Formula & Space group & System & measured & Functional & Remark & Result \\
\hline
Pm1 Se4 Tb1 Tl2 & P2/m & - & - & r²SCAN+rVV10 & 4f levels left out & energy above hull 2 meV/atom; density 7.29 g/cm³; formation energy with spin-orbit coupling -1.565 eV/atom \\
henmilite (Ca$_2$Cu[B(OH)$_4$]$_2$(OH)$_4$) & - & - & refractive index 1.615 (henmilite, at 589 nm, greatest principal value) & r²SCAN shifted to the HSE06 gap & - & refractive index at long wavelengths 1.57; electronic permittivity 2.46; refractive index at 589 nm 1.58; birefringence at long wavelengths 0.047; birefringence at 589 nm 0.051; Abbe number 69 \\
MnWO4 & P2/c & - & - & r²SCAN+U shifted to the HSE06 gap & - & onset of direct absorption at 1 per μm 3.48 eV; calculated onset above band gap 0.12 eV; onset of direct absorption at 10 per μm 3.61 eV; direct absorption at 589 nm 0.00 per μm; efficiency of an ideal solar cell 0.5 μm thick by direct absorption 1.3 % \\
Ni2 Pt1 Si1 & I4/mcm & - & - & r²SCAN & - & states at Fermi level with spin-orbit coupling 0.26 per eV per atom; cohesive energy with spin-orbit coupling 5.21 eV/atom \\
K1 La1 Li1 Te4 & P4/nmm & - & - & r²SCAN+rVV10 & - & states at the Fermi level per eV per atom of its element (La 5d) 0.028; states at the Fermi level per eV per atom of its element (La 4f) 0.026; states at the Fermi level per eV per atom of its element (Te 5s) 0.010; states at the Fermi level per eV per atom of its element (Te 5p) 0.46 \\
Y4InTe3 & Cmmm & - & - & r²SCAN+rVV10 & - & shear modulus 32.2 GPa; Young's modulus 82.0 GPa; Poisson ratio 0.27; density 6.03 g/cm³; hydrostatic bulk modulus 59.9 GPa; universal anisotropy index 2.1 \\
Cs1 Te3 Y1 Zn1 & Cmcm & at 300 K & - & r²SCAN+rVV10 & - & lattice thermal conductivity within one 100 nm grain (a) 1.5 W/(m K); lattice thermal conductivity within one 100 nm grain (b) 0.44 W/(m K); lattice thermal conductivity within one 100 nm grain (c) 1.1 W/(m K) \\
Au2 La2 Zn15 & R$\bar{3}$m & - & - & r²SCAN & - & interband ε2 (0.5 eV) 116; interband ε2 (0.75 eV) 65; interband ε2 (1 eV) 56; interband ε2 (1.25 eV) 40; interband ε2 (1.5 eV) 35; interband ε2 (2 eV) 27 \\
disilicon dinitride oxide (Si$_2$ON$_2$) & Cmc2$_1$ & substitutional ruthenium impurity at the silicon site (Ru$_\text{Si}$), in the growth that favours it most & - & r²SCAN with HSE06 band edges & - & formation energy with Fermi level at valence band top (charge +2) 3.44 eV; formation energy with Fermi level at valence band top (charge +1) 3.66 eV; formation energy with Fermi level at valence band top (charge 0) 5.42 eV; formation energy with Fermi level at valence band top (charge -1) 9.18 eV; formation energy with Fermi level at valence band top (charge -2) 14.27 eV; formation energy with Fermi level at valence band top (charge -3) 19.44 eV \\
Be2Ge2As3P & C2 & - & - & r²SCAN+rVV10 & - & density 4.58 g/cm³; energy above competing phases 3 meV/atom; cohesive energy 3.84 eV/atom \\
Ag6SiO4(SO4) & I41/amd & - & - & r²SCAN & - & calculated band gap 0.09 eV \\
ZnSe (111)B [F$\bar{4}$3m]/SrZn$_2$P$_2$ (0001) [P$\bar{3}$m1], coincidence cell 2 & - & - & - & r²SCAN+rVV10 with HSE06 band edges & - & valence offset (film less substrate) -1.64 eV; conduction offset (film less substrate) -0.740 eV \\
ordered Ta$_{1.5}$Nb$_{1.5}$Pd & C2/m & - & - & r²SCAN & - & absorption of a small sphere in water (400 to 700 nm) 13 μm²/μm³; absorption of a small sphere in water (700 to 1350 nm) 3.5 μm²/μm³ \\
Hf1 Pd1 Si1 & Pnma & - & - & HSE06 with spin–orbit coupling & - & undoped Seebeck coefficient (a, 300 K) 22 μV/K; undoped Seebeck coefficient (a, 600 K) 38 μV/K; undoped Seebeck coefficient (a, 900 K) 37 μV/K; undoped Seebeck coefficient (b, 300 K) -16 μV/K; undoped Seebeck coefficient (b, 600 K) -28 μV/K; undoped Seebeck coefficient (b, 900 K) -30 μV/K \\
Ag3 Au1 S2 & R32 & - & - & HSE06 & - & calculated band gap 2.09 eV \\
Ir5 Pt1(0 1 0) & Cmmm & 17.3 Å film & - & GGA-PBEsol & - & work function 5.71 eV \\
Mo1 Pd5 & Cmmm & - & - & r²SCAN & - & nearest neighbours (Pd–Pd) 2.70 Å; nearest neighbours (Mo–Pd) 2.71 Å \\
C1 Re2 & P6$_3$/mmc & - & - & PBE+D3 & - & elastic constant C33 978 GPa; elastic constant C44 266 GPa; elastic constant C66 263 GPa \\
P3121 BaZnO2(10-10) on P63/mmc WSe2(0001) & - & - & - & r²SCAN+rVV10 with HSE06 band edges & - & valence offset (film less substrate) -0.862 eV; conduction offset (film less substrate) 1.70 eV \\
Cs3SO4F & P-43m & - & - & HSE06 & - & lowest optical phonon at the zone centre (negative if imaginary) 14.44 cm⁻¹ \\
LiTlCuF6 & C2/c & - & - & r²SCAN+U & - & sizes of spin moments (with spin-orbit coupling, Cu) 0.81 μB \\
Nb2Mo3Si & Cmmm & - & - & HISS & - & volume 15.6 Å³ per atom \\
beta-gallia & - & substitutional tin impurity at the gallium site neighboring an oxygen interstitial (Sn$_\text{Ga}$–O$_\text{i}$) & - & HSE06 & Sn_Ga–O_i(+1) is lower with its parts further apart & metastable transition level above valence band (+1/0) 2.82 eV; metastable transition level below conduction band (+1/0) 1.37 eV \\
Fe1 Sb3 Sm1 & Pbcm & - & - & r²SCAN & - & states at the Fermi level 0.38 per eV per atom \\